First-principles data

At the PBEsol+DMFT level, NbCo2Zn [#225] (+2.4% biaxial strain in the (001) plane, other dimensions held) shows a Sommerfeld coefficient γ of 19.868 mJ/(mol K²).
According to r²SCAN, LaPd3In2 [#62] has a distance to the convex hull of 0.0 meV per atom, a crystal binding energy relative to isolated atoms of 4.30 eV per atom, a DOS(EF) of 0.40 per eV per atom, a Sommerfeld parameter γ from the bare DOS at EF of 5.64 mJ/(mol K²) and a density of 9.45 g/cm^3.
According to r²SCAN, K2(H6TeO6)(SeO4) [C2/c] has a heat capacity at 50 K and constant volume of 78 J/(mol K), a heat capacity at 100 K and constant volume of 146 J/(mol K), a heat capacity at 200 K and constant volume of 236 J/(mol K), a heat capacity at 298 K and constant volume of 296 J/(mol K), a heat capacity at 600 K and constant volume of 390 J/(mol K) and a heat capacity at 1000 K and constant volume of 434 J/(mol K).
At the PBEsol+DMFT level, HfTiNi2Ge4 [#99] shows a Sommerfeld coefficient γ of 12.456 mJ/(mol K²).
At the r²SCAN+U level, BiMn2O5 [Pbam] shows a heat capacity at 50 K and constant volume of 22.4 J/(mol K), a heat capacity at 100 K and constant volume of 58.4 J/(mol K), a heat capacity at 200 K and constant volume of 118.4 J/(mol K), a heat capacity at 298 K and constant volume of 152.0 J/(mol K), a heat capacity at 600 K and constant volume of 185.6 J/(mol K) and a heat capacity at 1000 K and constant volume of 194.4 J/(mol K).
According to r²SCAN, La3ScAl8 [#156] has a distance to the convex hull of 52 meV per atom, a crystal binding energy relative to isolated atoms of 4.20 eV per atom, a DOS(EF) of 0.64 per eV per atom, a Sommerfeld parameter γ from the bare DOS at EF of 18.1 mJ/(mol K²) and a density of 4.37 g/cm^3.
According to r²SCAN+U, MnCrF5 [#15] has a phonon entropy at 50 K of 13.3 J/(mol K), a phonon entropy at 100 K of 47.6 J/(mol K), a phonon entropy at 200 K of 116.2 J/(mol K), a phonon entropy at 298 K of 169.4 J/(mol K), a phonon entropy at 600 K of 280.0 J/(mol K) and a phonon entropy at 1000 K of 366.1 J/(mol K).
As measured, GeO2 (hexagonal, P3121) has a heat capacity of 12.45 cal/(mol K) (298.15 K). According to r²SCAN, α-PbO2-type GeO2 has a heat capacity at 50 K and constant volume of 2.7 J/(mol K), a heat capacity at 100 K and constant volume of 13.2 J/(mol K), a heat capacity at 200 K and constant volume of 35.7 J/(mol K), a heat capacity at 298 K and constant volume of 50.4 J/(mol K), a heat capacity at 600 K and constant volume of 66.9 J/(mol K) and a heat capacity at 1000 K and constant volume of 71.7 J/(mol K).